DFT results

crystal, symmetry, case, theory, V_0 (PBEsol) [Å3/atom], PBEsol formation energy [eV/atom]
orthorhombic Re₄OsC, Pmm2, compare: mixture, DFT-PBEsol, 12.88, -0.072